1. LaMg(110)/Cu₂SnS₃(010) interface: r2SCAN+rVV10 with HSE06 band edges (remark: this method failed a lab check: a barrier's change between two metals on one substrate) n-type Schottky barrier 0.177 eV, p-type Schottky barrier 0.426 eV
2. CoGa₃(100)/cubic CdSe(110) interface, fit 2: r2SCAN+rVV10 with HSE06 band edges (remark: this method failed a lab check: a barrier's change between two metals on one substrate) n-type Schottky barrier 0.0490 eV, p-type Schottky barrier 1.34 eV
3. TiSi/InGaP₂(001) contact: r2SCAN with HSE06 band edges (remark: this method failed a lab check: a barrier's change between two contacts on one III–V crystal; this method failed a lab check: a barrier's change between two nitrides or other such compounds on Si or Ge) n-type Schottky barrier 0.825 eV, p-type Schottky barrier 0.909 eV
4. PtGe on Ge(111): r2SCAN with HSE06 band edges n-type Schottky barrier 0.65 eV, p-type Schottky barrier 0.00 eV
5. TiAl₃(112)/RbLuSe₂(10-14) interface: r2SCAN+rVV10 with HSE06 band edges (remark: this method failed a lab check: a barrier's change between two metals on one substrate) n-type Schottky barrier 0.89 eV, p-type Schottky barrier 1.76 eV
6. W₂C(010)/BaCO₃(100) interface: r2SCAN+rVV10 with HSE06 band edges (remark: this method failed a lab check: a barrier's change between two metals on one substrate) n-type Schottky barrier 2.50 eV, p-type Schottky barrier 3.76 eV
7. NiB(111)/YTaO₄(010) interface: r2SCAN+rVV10 with HSE06 band edges (remark: this method failed a lab check: a barrier's change between two metals on one substrate) n-type Schottky barrier 0.57 eV, p-type Schottky barrier 5.07 eV
8. ZrH₂(101)/Si₃Ge(210) [diamond structure (310)] interface: r2SCAN+rVV10 with HSE06 band edges (remark: this method failed a lab check: a barrier's change between two metals on one substrate) n-type Schottky barrier 0.487 eV, p-type Schottky barrier 0.338 eV